Calculated properties

When unstrained Co (P63/mmc) is measured, the Sommerfeld coefficient is 4.73 mJ/(mol K²) (low-temperature specific heat).
Q: What does PBEsol+DMFT give for hcp Co (P63/mmc) (-2% uniaxial strain along [1-100])?
A: The Sommerfeld coefficient γ is 12.43 mJ/(mol K²).

Q: What does PBEsol+DMFT give for hexagonal Ti3W2C5 (P-6m2, #187)?
A: The Sommerfeld coefficient γ is 18.43 mJ/(mol K²).

Q: What does r²SCAN give for tetragonal In3ZnPt4Ba2 (P-4m2, #115)?
A: The energy above the convex hull is 50 meV/atom, the E_coh per atom is 4.30 eV per atom, the DOS(E_F) is 0.49 per eV per atom, the γ_bare is 11.6 mJ/(mol K²), the ρ is 10.23 g/cc and the formation enthalpy with spin-orbit coupling is -0.713 eV per atom.

Q: What does r2SCAN+rVV10 give for rhombohedral Cs5As2Br12 (R-3m, #166)?
A: The vibrational entropy S_vib at T = 50 K is 230 J/(mol K), the vibrational entropy S_vib at T = 100 K is 479 J/(mol K), the vibrational entropy S_vib at T = 200 K is 781 J/(mol K), the vibrational entropy S_vib at T = 298 K is 965 J/(mol K), the vibrational entropy S_vib at T = 600 K is 1292 J/(mol K) and the vibrational entropy S_vib at T = 1000 K is 1535 J/(mol K).

Task: estimate the r²SCAN result for orthorhombic RhPt (Pmmn, #59).
Answer: lowest optical-branch frequency at the BZ center (negative for an imaginary mode) 94.04 cm^-1, coefficient of linear expansion at room temperature averaged over the three principal axes 8.568 ppm/K, macroscopic Grüneisen parameter at room temperature 2.501, isobaric heat capacity at room temperature 50.88 J/(mol K) and entropy (298.15 K) 73.30 J/(mol K)

Q: What does r2SCAN+rVV10 give for KPa2S5 (Immm)?
A: The energy above the convex hull is 39 meV/atom, the E_coh per atom is 5.60 eV per atom, the DOS(E_F) is 0.28 per eV per atom, the γ_bare is 5.36 mJ/(mol K²), the ρ is 5.54 g/cc and the formation enthalpy with spin-orbit coupling is -1.862 eV per atom.

Q: What does r2SCAN+rVV10 give for Cs2Ag2ThSe4 (C2/m)?
A: The constant-volume heat capacity at 50 K is 124.2 J/(mol K), the constant-volume heat capacity at 100 K is 186.3 J/(mol K), the constant-volume heat capacity at 200 K is 213.3 J/(mol K), the constant-volume heat capacity at 298 K is 219.6 J/(mol K), the constant-volume heat capacity at 600 K is 223.2 J/(mol K) and the constant-volume heat capacity at 1000 K is 224.1 J/(mol K).

Task: estimate the r²SCAN result for La2Au6Ga (P-3m1).
Answer: energy above the convex hull 49 meV/atom, E_coh per atom 4.17 eV per atom, DOS(E_F) 0.40 per eV per atom, γ_bare 8.46 mJ/(mol K²), ρ 13.01 g/cc and formation enthalpy with spin-orbit coupling -0.698 eV per atom